First-principles data

[r2SCAN] tetragonal ScCo₂IrB (space group P4/mmm), 193Ir nuclear gamma resonance (NGR) spectrum: Ir isomer shift δ (vs. Ir metal) = 0.80 mm/s
[r²SCAN+rVV10] La2Ir (space group P-3m1), 193Ir Mössbauer spectrum: Ir isomer shift δ (vs. Ir metal) = 3.84 mm/s
[r2SCAN] hexagonal Sc₃Ir₂CuAl₃ (space group P-62m), 193Ir nuclear gamma resonance (NGR) spectrum: Ir isomer shift δ (vs. Ir metal) = 1.90 mm/s
[r2SCAN] monoclinic Co₅Ir (space group C2/m), 193Ir nuclear gamma resonance (NGR) spectrum: Ir isomer shift δ (vs. Ir metal) = 0.40 mm/s
[r2SCAN] rhombohedral LaNi₂Ir (space group R-3m), 193Ir nuclear gamma resonance (NGR) spectrum: Ir isomer shift δ (vs. Ir metal) = 1.49 mm/s
[r²SCAN+rVV10] monoclinic La₃IrBiO (space group P2₁/m), 193Ir nuclear gamma resonance (NGR) spectrum: Ir isomer shift δ (vs. Ir metal) = 3.63 mm/s
[r2SCAN] hexagonal Y₃Sc₃IrSi₂ (space group P-62m), 193Ir nuclear gamma resonance (NGR) spectrum: Ir isomer shift δ (vs. Ir metal) = 2.30 mm/s
[r2SCAN] orthorhombic Nb₃Mo₂Ir (space group Cmmm), 193Ir nuclear gamma resonance (NGR) spectrum: Ir isomer shift δ (vs. Ir metal) = 1.46 mm/s
[r2SCAN] trigonal Hf₃IrCu₂ (space group P-3m1), 193Ir nuclear gamma resonance (NGR) spectrum: Ir isomer shift δ (vs. Ir metal) = 2.29 mm/s
[r2SCAN] hexagonal Y₃IrAgAuIn₃ (space group P-6), 193Ir nuclear gamma resonance (NGR) spectrum: Ir isomer shift δ (vs. Ir metal) = 1.17 mm/s
[r2SCAN] triclinic Nb₄Ru₅Ir (space group P-1), 193Ir nuclear gamma resonance (NGR) spectrum: Ir isomer shift δ (vs. Ir metal) = 1.34 mm/s
[r2SCAN] orthorhombic IrSb₂ (space group Pnnm), 193Ir nuclear gamma resonance (NGR) spectrum: Ir isomer shift δ (vs. Ir metal) = -0.27 mm/s